With HSE06 with spin–orbit coupling, we obtain for SnTe in Pnma an undoped a-axis Seebeck coefficient at 600 K of -442 uV/K, an undoped a-axis Seebeck coefficient at 900 K of -362 uV/K, a Seebeck coefficient along b at zero doping and T = 300 K of 532 uV/K, a Seebeck coefficient along b at zero doping and T = 600 K of 346 uV/K and a Seebeck coefficient along b at zero doping and T = 900 K of 278 uV/K.
With HSE06 with spin–orbit coupling, we obtain for ScInSe2 in R3m an undoped a-axis Seebeck coefficient at 300 K of -109 uV/K, an undoped a-axis Seebeck coefficient at 600 K of -80 uV/K, an undoped a-axis Seebeck coefficient at 900 K of -60 uV/K, a c-axis Seebeck coefficient αc (undoped, T = 300 K) of 273 uV/K, a c-axis Seebeck coefficient αc (undoped, T = 600 K) of 180 uV/K and a c-axis Seebeck coefficient αc (undoped, T = 900 K) of 159 uV/K.
With r2SCAN with spin–orbit coupling, we obtain for As₄HfNi₂Pd₂TiZr in Pm (remark: The undoped crystal's own electrons and holes change the coefficient by 10 μV/K or more up to 10²⁰ per cm³ at 300 K, up to 10²¹ at 600 K and up to 10²¹ at 900 K, and the second set's often at heavier doping and lower temperature too. Those values, of which some even have their sign reversed, hang on the overlap, and on giving electrons and holes the same relaxation time. r2SCAN can close a real gap. HSE06 gives these bands no gap) a Seebeck coefficient S of the undoped material at 300 K of 0 uV/K, a Seebeck coefficient S of the undoped material at 600 K of -4 uV/K and a Seebeck coefficient S of the undoped material at 900 K of -6 uV/K.
Calculations on Cd₄Se₃Te in P-43m with HSE06 with spin–orbit coupling yield a Seebeck coefficient S of the undoped material at 900 K of -478 uV/K.
With r2SCAN with spin–orbit coupling, we obtain for BaBi₂O₆Sr in P2₁ (remark: The undoped crystal's own electrons and holes change the coefficient by 10 μV/K or more up to 10¹⁸ per cm³ at 600 K and up to 10¹⁹ at 900 K, and the second set's often at heavier doping and lower temperature too. Those values, of which some even have their sign reversed, hang on the gap, and on giving electrons and holes the same relaxation time. r2SCAN usually makes a gap too narrow. HSE06 gives these bands a gap of 1.00 eV) a Seebeck coefficient S of the undoped material at 600 K of -186 uV/K and a Seebeck coefficient S of the undoped material at 900 K of -143 uV/K.
With r2SCAN with spin–orbit coupling, we obtain for palladium dioxide (PdO₂) in Pnnm (remark: The undoped crystal's own electrons and holes change the coefficient by 10 μV/K or more up to 10²⁰ per cm³ at 600 K and up to 10²¹ at 900 K, and the second set's often at heavier doping and lower temperature too. Those values, of which some even have their sign reversed, hang on the gap, and on giving electrons and holes the same relaxation time. r2SCAN usually makes a gap too narrow. HSE06 gives these bands a gap of 1.41 eV) a c-axis Seebeck coefficient αc (undoped, T = 300 K) of -128 uV/K, a c-axis Seebeck coefficient αc (undoped, T = 600 K) of -134 uV/K and a c-axis Seebeck coefficient αc (undoped, T = 900 K) of -146 uV/K.
With r2SCAN with spin–orbit coupling, we obtain for Ba2MgBiSb in Cmc21 (remark: The undoped crystal's own electrons and holes change the coefficient by 10 μV/K or more up to 10¹⁸ per cm³ at 900 K, and the second set's often at heavier doping and lower temperature too. Those values hang on the gap, and on giving electrons and holes the same relaxation time. r2SCAN usually makes a gap too narrow. HSE06 gives these bands a gap of 0.82 eV) a Seebeck coefficient S of the undoped material at 600 K of -105 uV/K and a Seebeck coefficient S of the undoped material at 900 K of -97 uV/K.
Calculations on AsIrS₄ in C2/m with r2SCAN with spin–orbit coupling (remark: The undoped crystal's own electrons and holes change the coefficient by 10 μV/K or more up to 10¹⁹ per cm³ at 600 K and up to 10²⁰ at 900 K, and the second set's often at heavier doping and lower temperature too. Those values, of which some even have their sign reversed, hang on the gap, and on giving electrons and holes the same relaxation time. r2SCAN usually makes a gap too narrow. HSE06 gives these bands a gap of 0.91 eV) yield an undoped thermopower at 300 K with ∇T along the direction of best electrical conduction of -192 uV/K, an undoped thermopower at 600 K with ∇T along the direction of best electrical conduction of -82 uV/K, an undoped thermopower at 900 K with ∇T along the direction of best electrical conduction of -48 uV/K, a thermopower S at 300 K (undoped, direction of second-highest electrical conductivity) of -566 uV/K, a thermopower S at 600 K (undoped, direction of second-highest electrical conductivity) of -289 uV/K and a thermopower S at 900 K (undoped, direction of second-highest electrical conductivity) of -215 uV/K.
Calculations on AsCa₃N in Pm-3m with r2SCAN with spin–orbit coupling (remark: The undoped crystal's own electrons and holes change the coefficient by 10 μV/K or more up to 10¹⁸ per cm³ at 900 K, and the second set's often at heavier doping and lower temperature too. Those values hang on the gap, and on giving electrons and holes the same relaxation time. r2SCAN usually makes a gap too narrow. HSE06 gives these bands a gap of 1.44 eV) yield a Seebeck coefficient S of the undoped material at 600 K of -48 uV/K and a Seebeck coefficient S of the undoped material at 900 K of -49 uV/K.
Calculations on AsBa₂SbSn in P2₁/m with r2SCAN with spin–orbit coupling (remark: The undoped crystal's own electrons and holes change the coefficient by 10 μV/K or more up to 10¹⁹ per cm³ at 300 K, up to 10²⁰ at 600 K and up to 10²⁰ at 900 K, and the second set's often at heavier doping and lower temperature too. Those values, of which some even have their sign reversed, hang on the gap, and on giving electrons and holes the same relaxation time. r2SCAN usually makes a gap too narrow. HSE06 gives these bands a gap of 0.28 eV) yield an undoped thermopower at 300 K with ∇T along the direction of best electrical conduction of -181 uV/K, an undoped thermopower at 600 K with ∇T along the direction of best electrical conduction of -140 uV/K, an undoped thermopower at 900 K with ∇T along the direction of best electrical conduction of -135 uV/K, a thermopower S at 300 K (undoped, direction of second-highest electrical conductivity) of -82 uV/K, a thermopower S at 600 K (undoped, direction of second-highest electrical conductivity) of -58 uV/K and a thermopower S at 900 K (undoped, direction of second-highest electrical conductivity) of -39 uV/K.
Calculations on TlScS2 in P63/mmc with HSE06 with spin–orbit coupling yield a Seebeck coefficient S of the undoped material at 900 K of 387 uV/K.
With HSE06 with spin–orbit coupling, we obtain for Ba2Bi2O2Se3 in C2/m an undoped thermopower at 900 K with ∇T along the direction of best electrical conduction of -417 uV/K, a thermopower S at 900 K (undoped, direction of second-highest electrical conductivity) of 914 uV/K and an intrinsic Seebeck coefficient along the least conductive principal axis at 900 K of 812 uV/K.
Calculations on CuSScSe in C2/m with r2SCAN with spin–orbit coupling (remark: The undoped crystal's own electrons and holes change the coefficient by 10 μV/K or more up to 10¹⁸ per cm³ at 900 K, and the second set's often at heavier doping and lower temperature too. Those values hang on the gap, and on giving electrons and holes the same relaxation time. r2SCAN usually makes a gap too narrow. HSE06 gives these bands a gap of 1.63 eV) yield an undoped thermopower at 600 K with ∇T along the direction of best electrical conduction of 395 uV/K, an undoped thermopower at 900 K with ∇T along the direction of best electrical conduction of 186 uV/K, a thermopower S at 600 K (undoped, direction of second-highest electrical conductivity) of -106 uV/K, a thermopower S at 900 K (undoped, direction of second-highest electrical conductivity) of -111 uV/K, an intrinsic Seebeck coefficient along the least conductive principal axis at 600 K of 447 uV/K and an intrinsic Seebeck coefficient along the least conductive principal axis at 900 K of 389 uV/K.
Calculations on stephanite (Ag₅S₄Sb) with r2SCAN with spin–orbit coupling (remark: The undoped crystal's own electrons and holes change the coefficient by 10 μV/K or more up to 10¹⁸ per cm³ at 900 K, and the second set's often at heavier doping and lower temperature too. Those values hang on the gap, and on giving electrons and holes the same relaxation time. r2SCAN usually makes a gap too narrow. HSE06 gives these bands a gap of 1.54 eV) yield a Seebeck coefficient S of the undoped material at 600 K of -534 uV/K and a Seebeck coefficient S of the undoped material at 900 K of -372 uV/K.
With HSE06 with spin–orbit coupling, we obtain for CuLaMgSe₃ in P2₁/m a thermopower S at 900 K (undoped, direction of second-highest electrical conductivity) of -795 uV/K and an intrinsic Seebeck coefficient along the least conductive principal axis at 900 K of -699 uV/K.
With HSE06 with spin–orbit coupling, we obtain for BaPb in Cmcm an undoped a-axis Seebeck coefficient at 300 K of 3 uV/K, an undoped a-axis Seebeck coefficient at 600 K of 8 uV/K, an undoped a-axis Seebeck coefficient at 900 K of 15 uV/K, a Seebeck coefficient along b at zero doping and T = 300 K of -34 uV/K, a Seebeck coefficient along b at zero doping and T = 600 K of -69 uV/K and a Seebeck coefficient along b at zero doping and T = 900 K of -101 uV/K.
With r2SCAN with spin–orbit coupling, we obtain for CdPSbSn in Cc (remark: The undoped crystal's own electrons and holes change the coefficient by 10 μV/K or more up to 10¹⁸ per cm³ at 600 K and up to 10¹⁹ at 900 K, and the second set's often at heavier doping and lower temperature too. Those values, of which some even have their sign reversed, hang on the gap, and on giving electrons and holes the same relaxation time. r2SCAN usually makes a gap too narrow. HSE06 gives these bands a gap of 0.56 eV) an intrinsic Seebeck coefficient along the least conductive principal axis at 300 K of -383 uV/K, an intrinsic Seebeck coefficient along the least conductive principal axis at 600 K of -202 uV/K and an intrinsic Seebeck coefficient along the least conductive principal axis at 900 K of -144 uV/K.
With r2SCAN with spin–orbit coupling, we obtain for SrSnSeS in Pmm2 (remark: The undoped crystal's own electrons and holes change the coefficient by 10 μV/K or more up to 10¹⁸ per cm³ at 600 K and up to 10¹⁹ at 900 K, and the second set's often at heavier doping and lower temperature too. Those values hang on the gap, and on giving electrons and holes the same relaxation time. r2SCAN usually makes a gap too narrow. HSE06 gives these bands a gap of 0.47 eV) a c-axis Seebeck coefficient αc (undoped, T = 300 K) of -141 uV/K, a c-axis Seebeck coefficient αc (undoped, T = 600 K) of -109 uV/K and a c-axis Seebeck coefficient αc (undoped, T = 900 K) of -107 uV/K.
With HSE06 with spin–orbit coupling, we obtain for AlGaMgTe₄ in I-4 a Seebeck coefficient S of the undoped material at 900 K of -361 uV/K.
Calculations on rocksalt hafnium monocarbide with r2SCAN with spin–orbit coupling (remark: The undoped crystal's own electrons and holes change the coefficient by 10 μV/K or more up to 10²¹ per cm³ at 300 K, up to 10²¹ at 600 K and up to 10²¹ at 900 K, and the second set's often at heavier doping and lower temperature too. Those values, of which some even have their sign reversed, hang on the overlap, and on giving electrons and holes the same relaxation time. r2SCAN can close a real gap. HSE06 gives these bands no gap) yield a Seebeck coefficient S of the undoped material at 300 K of -11 uV/K, a Seebeck coefficient S of the undoped material at 600 K of -19 uV/K and a Seebeck coefficient S of the undoped material at 900 K of -24 uV/K.
With r2SCAN with spin–orbit coupling, we obtain for IrNbSi in Pnma (remark: The undoped crystal's own electrons and holes change the coefficient by 10 μV/K or more up to 10²¹ per cm³ at 300 K, up to 10²¹ at 600 K and up to 10²¹ at 900 K, and the second set's often at heavier doping and lower temperature too. Those values, of which some even have their sign reversed, hang on the overlap, and on giving electrons and holes the same relaxation time. HSE06 gives these bands no gap) a Seebeck coefficient S of the undoped material at 300 K of 0 uV/K, a Seebeck coefficient S of the undoped material at 600 K of -2 uV/K and a Seebeck coefficient S of the undoped material at 900 K of -4 uV/K.
Calculations on CuGaTe₄Zn₂ in I-42m with r2SCAN with spin–orbit coupling (remark: The undoped crystal's own electrons and holes change the coefficient by 10 μV/K or more up to 10¹⁸ per cm³ at 900 K, and the second set's often at heavier doping and lower temperature too. Those values hang on the gap, and on giving electrons and holes the same relaxation time. r2SCAN usually makes a gap too narrow. HSE06 gives these bands a gap of 1.54 eV) yield a Seebeck coefficient S of the undoped material at 600 K of -279 uV/K and a Seebeck coefficient S of the undoped material at 900 K of -154 uV/K.
Calculations on GaO₆RhZn₃ in R3m with r2SCAN with spin–orbit coupling (remark: The undoped crystal's own electrons and holes change the coefficient by 10 μV/K or more up to 10¹⁸ per cm³ at 600 K and up to 10¹⁹ at 900 K, and the second set's often at heavier doping and lower temperature too. Those values, of which some even have their sign reversed, hang on the gap, and on giving electrons and holes the same relaxation time. r2SCAN usually makes a gap too narrow. HSE06 gives these bands a gap of 2.30 eV; The holes are so heavy that they may hop rather than move in bands, which the calculation assumes) yield a Seebeck coefficient S of the undoped material at 600 K of -636 uV/K and a Seebeck coefficient S of the undoped material at 900 K of -426 uV/K.
Calculations on GeRb₂Se₃ in C2/m with r2SCAN with spin–orbit coupling yield an undoped thermopower at 900 K with ∇T along the direction of best electrical conduction of -614 uV/K, a thermopower S at 900 K (undoped, direction of second-highest electrical conductivity) of -851 uV/K and an intrinsic Seebeck coefficient along the least conductive principal axis at 900 K of -511 uV/K.